Simulation summary

BiB2O5H (P31)
functional: r2SCAN shifted to the HSE06 gap
onset of direct absorption at 1 per μm: 5.37 eV
calculated onset above band gap: 0.23 eV
onset of direct absorption at 10 per μm: 5.65 eV
direct absorption at 589 nm: 0.00 per μm
efficiency of an ideal solar cell 0.5 μm thick by direct absorption: 0.0 %